C₂Mo₂Nb(023) surface [Cmcm] by PBEsol => surface energy 2.36 J m⁻²
ordered Sn₀.₁₂₅Ge₀.₇₅Si₀.₁₂₅ [I4̄] by r²SCAN+rVV10 => shear modulus μ 51 GPa, modulus of elasticity 124 GPa
Te₄VZr [C2/m] by r²SCAN+rVV10 => Te 5p-band center vs. E_F (occupied states) -2.58 eV
O₆P₂Pt [Pmna], for T = 300 K by r2SCAN => lattice heat conductivity 19 W/m-K, isotopically pure κ_ph 19 W/m-K, lattice thermal conductivity κ_L for 100 nm grains 10 W/m-K, phonon thermal diffusivity D_ph 10 mm²/s, isochoric heat capacity per unit volume 1.88 MJ/(m³ K), heat-capacity-weighted relative anharmonic linewidth (% of phonon frequency) 0.92